CdEr₃N [Pm3̄m, cubic] by GGA-PBEsol -> unit cell volume 108.2 Å³, number of formula units Z 1
Fe₂MnGa [Fm3̄m, cubic] by GGA-PBE -> unit cell volume (16 atoms) 184.5 Å³, volume per atom 11.53 Å³
ZrVZn [P-62c] by GGA-PBE -> unit cell volume (18 atoms) 312.8 Å³, volume per atom 17.38 Å³
AlB₂P₂As [I4̄m2, tetragonal] by r2SCAN+D4 -> unit cell volume 179.4 Å³, number of atoms in the cell 12, volume per atom 14.95 Å³
Pd₂ZnAl [Fm3̄m, cubic] by r²SCAN -> unit cell volume 224.6 Å³, number of atoms in the cell 16
Sc₆AlP₂Se₃ [C2/m, monoclinic] by r²SCAN -> unit cell volume (Z = 2) 485.3 Å³, volume per atom 20.22 Å³
Pb₂AlNbO₆ [Fm3̄m, cubic] by r2SCAN+rVV10 -> unit cell volume 479.2 Å³, number of atoms in the cell 40
Pd₆SnTe₂ [P6̄2m, hexagonal] by SevenNet-l3i5 (machine-learned potential) -> unit cell volume (9 atoms) 161.1 Å³
zinc-blende HfC [F-43m] by r²SCAN -> unit cell volume (8 atoms) 126.6 Å³, volume per atom 15.82 Å³
ZrTiS4 [P21] by SevenNet-0 (machine-learned potential) -> unit cell volume 228.4 Å³, number of formula units Z 2
NaI [Fm-3m] by MS2 -> unit cell volume (Z = 4) 268.7 Å³
ordered Si₀.₅Ge₀.₅ [I4̄m2, tetragonal] by r²SCAN -> unit cell volume (12 atoms) 257.7 Å³, volume per atom 21.48 Å³
MnHg₈As₇P₈ [Cm, monoclinic] by r2SCAN+rVV10 -> unit cell volume (48 atoms) 1120 Å³
ReBe12 [I4/mmm] by r²SCAN -> unit cell volume (26 atoms) 213.5 Å³
YLuV₂O₈ [I4̄m2, tetragonal] by GGA-PBEsol -> unit cell volume (Z = 2) 310.1 Å³, volume per atom 12.92 Å³
LaLu₅IrSe₂ [Amm2, orthorhombic] by GGA-PBEsol -> unit cell volume (Z = 2) 416.2 Å³
stishovite (SiO2) [P42/mnm] by CHGNet 0.3.0 (machine-learned potential) -> unit cell volume 48.23 Å³, number of formula units Z 2
Sc₆Ga₂O [Fm3̄m, cubic] by HSE -> unit cell volume 671.9 Å³, number of atoms in the cell 36
HfZrRhCu [Amm2] by r²SCAN -> unit cell volume (Z = 2) 140.8 Å³
Cd₂TeSe [P4̄m2, tetragonal] by SevenNet-l3i5 (machine-learned potential) -> unit cell volume 132.2 Å³, number of formula units Z 1, volume per atom 33.05 Å³
Ba₃GaGeH₅ [R3m, rhombohedral] by r²SCAN -> unit cell volume (hexagonal axes, 30 atoms) 630.3 Å³, volume per atom 21.01 Å³
ordered In₀.₅Ga₀.₅SbO₄ [P1̄, triclinic] by r²SCAN -> unit cell volume 138.3 Å³, number of atoms in the cell 12
KGeO₂H [Cmcm, orthorhombic] by r²SCAN -> unit cell volume (20 atoms) 335.8 Å³
Ti₂AlN [C2/m, monoclinic] by r²SCAN -> unit cell volume (8 atoms) 105.4 Å³, volume per atom 13.18 Å³
Al₃GaN₂PAs [Cm, monoclinic] by GGA-PBEsol -> unit cell volume (Z = 2) 245.6 Å³
CsC₃N₃Se₃ [C2/c, monoclinic] by r2SCAN+rVV10 -> unit cell volume 903.2 Å³, number of formula units Z 4, volume per atom 22.58 Å³
Pt₃Ga [I4̄, tetragonal] by r²SCAN -> unit cell volume 488.6 Å³, number of atoms in the cell 32
Cd2Zn3O5 [I-4m2] by r²SCAN -> unit cell volume 268.4 Å³, number of atoms in the cell 20
NaTaN₂ [R3̄m, rhombohedral] by GGA-PBEsol -> unit cell volume (hexagonal axes) 141.9 Å³, number of atoms in the cell 12
Ga₂Al₄P₃Sb₃ [Pm, monoclinic] by GGA-PBEsol -> unit cell volume 292.5 Å³, number of formula units Z 1, volume per atom 24.38 Å³
NbO₂ [Pbcn, orthorhombic] by GGA-PBEsol -> unit cell volume (12 atoms) 139.4 Å³
SrPd₂Ge₂ [I4/mmm, tetragonal] by GGA-PBE -> unit cell volume (Z = 2) 204.1 Å³